DFT results

We ran DFT (r2SCAN) on trigonal ZnPdSr6 (No. 163) and found that its magnitude of e²qQ/h at the Pd site is 4.77 MHz, its highest nuclear quadrupole resonance frequency of palladium is 1.43 MHz, its EFG tensor eigenvalue Vzz for Zn is 0.22 ×10²¹ V/m², its asymmetry parameter η of the Zn EFG tensor is 0.00, its magnitude of e²qQ/h at the Zn site is 0.660 MHz and its highest nuclear quadrupole resonance frequency of zinc is 0.198 MHz. We ran DFT (r2SCAN) on orthorhombic Ir5Cr2Mo (No. 42) and found that its magnitude of e²qQ/h at the Cr site is 3.43 MHz and its highest nuclear quadrupole resonance frequency of chromium is 1.94 MHz. When hexagonal Ga3Ti5S (No. 193) is calculated with DFT (r2SCAN), the magnitude of e²qQ/h at the S site is 3.86 MHz and the highest nuclear quadrupole resonance frequency of sulfur is 1.93 MHz. We ran DFT (r2SCAN) on hexagonal IrCoV (No. 194) and found that its magnitude of e²qQ/h at the Co site is 52.3 MHz and its highest nuclear quadrupole resonance frequency of cobalt is 11.2 MHz. We ran DFT (r2SCAN) on tetragonal Al2Zr2Mg (No. 127) and found that its magnitude of e²qQ/h at the Zr site is 34.9 MHz, its highest nuclear quadrupole resonance frequency of zirconium is 10.4 MHz, its EFG tensor eigenvalue Vzz for Al is 0.26 ×10²¹ V/m², its asymmetry parameter η of the Al EFG tensor is 0.62, its magnitude of e²qQ/h at the Al site is 0.924 MHz and its highest nuclear quadrupole resonance frequency of aluminum is 0.260 MHz. We ran r²SCAN+rVV10 on monoclinic Hg2SBrCl (No. 12) and found that its magnitude of e²qQ/h at the Br site is 316 MHz, its highest nuclear quadrupole resonance frequency of bromine is 158 MHz, its EFG tensor eigenvalue Vzz for Cl is 12.1 ×10²¹ V/m², its asymmetry parameter η of the Cl EFG tensor is 0.27, its magnitude of e²qQ/h at the Cl site is 23.8 MHz and its highest nuclear quadrupole resonance frequency of chlorine is 12.1 MHz. We ran DFT (r2SCAN) on Ru2PdGa4 (I4/mmm) and found that its magnitude of e²qQ/h at the Pd site is 172 MHz, its highest nuclear quadrupole resonance frequency of palladium is 51.7 MHz, its EFG tensor eigenvalue Vzz for Ga is 10.4 ×10²¹ V/m², its asymmetry parameter η of the Ga EFG tensor is 0.53, its magnitude of e²qQ/h at the Ga site is 42.9 MHz and its highest nuclear quadrupole resonance frequency of gallium is 22.4 MHz. When orthorhombic RhNi2Ca2 (No. 71) is calculated with DFT (r2SCAN), the magnitude of e²qQ/h at the Ni site is 11.0 MHz, the highest nuclear quadrupole resonance frequency of nickel is 6.00 MHz, the EFG tensor eigenvalue Vzz for Rh is 3.32 ×10²¹ V/m² and the asymmetry parameter η of the Rh EFG tensor is 0.82. When rhombohedral Cr3Zn2MgO8 (No. 166) is calculated with r²SCAN+U, the magnitude of e²qQ/h at the Zn site is 2.02 MHz, the highest nuclear quadrupole resonance frequency of zinc is 0.606 MHz, the EFG tensor eigenvalue Vzz for Cr is -2.10 ×10²¹ V/m², the asymmetry parameter η of the Cr EFG tensor is 0.94, the magnitude of e²qQ/h at the Cr site is 7.62 MHz and the highest nuclear quadrupole resonance frequency of chromium is 4.33 MHz. We ran DFT (r2SCAN) on Ti2FeNiBi2 (I-42d) and found that its magnitude of e²qQ/h at the Bi site is 74.0 MHz and its highest nuclear quadrupole resonance frequency of bismuth is 11.6 MHz. When orthorhombic Zn4ZrSc (No. 71) is calculated with DFT (r2SCAN), the magnitude of e²qQ/h at the Zr site is 24.3 MHz, the highest nuclear quadrupole resonance frequency of zirconium is 7.22 MHz, the EFG tensor eigenvalue Vzz for Zn is 6.49 ×10²¹ V/m², the asymmetry parameter η of the Zn EFG tensor is 0.00, the magnitude of e²qQ/h at the Zn site is 19.2 MHz and the highest nuclear quadrupole resonance frequency of zinc is 5.75 MHz. We ran DFT (r2SCAN) on monoclinic RhSrCsO3 (No. 12) and found that its magnitude of e²qQ/h at the Sr site is 20.2 MHz and its highest nuclear quadrupole resonance frequency of strontium is 3.30 MHz. When Sc2ZnB2 (Cmmm) is calculated with DFT (r2SCAN), the magnitude of e²qQ/h at the Zn site is 4.11 MHz, the highest nuclear quadrupole resonance frequency of zinc is 1.23 MHz, the EFG tensor eigenvalue Vzz for B is 0.81 ×10²¹ V/m², the asymmetry parameter η of the B EFG tensor is 0.86, the magnitude of e²qQ/h at the B site is 0.795 MHz and the highest nuclear quadrupole resonance frequency of boron is 0.443 MHz. We ran r²SCAN+rVV10 on RbLiI2Br6 (P1) and found that its magnitude of e²qQ/h at the Li site is 0.088 MHz and its highest nuclear quadrupole resonance frequency of lithium is 0.046 MHz. We ran DFT (r2SCAN) on CaLa2HfP4 (P2/m) and found that its magnitude of e²qQ/h at the Hf site is 839 MHz and its highest nuclear quadrupole resonance frequency of hafnium is 180 MHz. We ran DFT (r2SCAN) on YAgO2 (P63/mmc) and found that its magnitude of e²qQ/h at the O site is 3.83 MHz and its highest nuclear quadrupole resonance frequency of oxygen is 1.15 MHz. We ran r²SCAN+rVV10 on K3Re2NCl10 (I4/mmm) and found that its magnitude of e²qQ/h at the N site is 2.69 MHz and its highest nuclear quadrupole resonance frequency of nitrogen is 2.02 MHz. We ran DFT (r2SCAN) on tetragonal NiCo2Ti3 (No. 123) and found that its magnitude of e²qQ/h at the Ni site is 1.62 MHz and its highest nuclear quadrupole resonance frequency of nickel is 0.809 MHz. We ran DFT (r2SCAN) on hexagonal In3AgCu2Mg3 (No. 189) and found that its magnitude of e²qQ/h at the Cu site is 1.12 MHz, its highest nuclear quadrupole resonance frequency of copper is 0.558 MHz, its EFG tensor eigenvalue Vzz for Ag is 3.98 ×10²¹ V/m², its asymmetry parameter η of the Ag EFG tensor is 0.00, its EFG tensor eigenvalue Vzz for In is 5.86 ×10²¹ V/m² and its asymmetry parameter η of the In EFG tensor is 0.39. When hexagonal Ba3BO3As (No. 194) is calculated with DFT (r2SCAN), the magnitude of e²qQ/h at the As site is 13.6 MHz, the highest nuclear quadrupole resonance frequency of arsenic is 6.81 MHz, the EFG tensor eigenvalue Vzz for O is -5.50 ×10²¹ V/m², the asymmetry parameter η of the O EFG tensor is 0.68, the magnitude of e²qQ/h at the O site is 3.40 MHz and the highest nuclear quadrupole resonance frequency of oxygen is 0.949 MHz.